Compound  Space group  Functional  Result
In4Ga3AlAs8  No. 115  r2SCAN  unit-cell volume 408.3 Å³; number of formula units Z 1
Cs2KGaCl6  No. 216  PET-OMat-S (machine-learned potential)  conventional cell volume (Z = 4) 1431 Å³; volume per atom 35.77 Å³
Ta4NbTe4  No. 87  HSE06  unit cell volume 384.3 Å³; number of formula units Z 2; volume per atom 21.35 Å³
Nb2TiTaO8  No. 47  PET-OMat-S (machine-learned potential)  cell volume V 143.2 Å³; number of formula units Z 1; volume per atom 11.94 Å³
SrThBr6  Pmma  PET-OMat-S+D3(BJ) (machine-learned potential)  unit cell volume 474.6 Å³; number of formula units Z 2
Cs3SF  No. 221  PBEsol  cell volume V 172.0 Å³; number of formula units Z 1; volume per atom 34.41 Å³
TmAl2Ge2  No. 164  r2SCAN  cell volume V (Z = 1) 100.8 Å³; volume per atom 20.16 Å³
Sc5Ni4Zn  No. 123  SevenNet-0 (machine-learned potential)  conventional cell volume (10 atoms) 163.8 Å³; volume per atom 16.38 Å³
Mn3Fe4  No. 139  r2SCAN  cell volume V (Z = 2) 176.8 Å³; volume per atom 12.63 Å³
FeCoSi4  No. 166  PBE  unit cell volume (hexagonal axes) 232.6 Å³; number of formula units Z 3
BaSrLa2Au8  No. 71  r²SCAN+D3(BJ)-ATM  volume of the conventional unit cell 609.5 Å³; number of formula units Z 2
LiICl2  No. 166  LDA  cell volume V (hexagonal axes, 12 atoms) 345.0 Å³
Co3Ni3Ge2Si2  No. 8  PBEsol  unit cell volume (20 atoms) 240.7 Å³
LuHO  P4/nmm  r2SCAN  volume of the conventional unit cell (6 atoms) 60.00 Å³
CoCu3Al8  No. 5  PBE  cell volume 350.9 Å³; number of atoms in the cell 24
Pd5Ga  No. 59  r2SCAN  unit cell volume (12 atoms) 176.5 Å³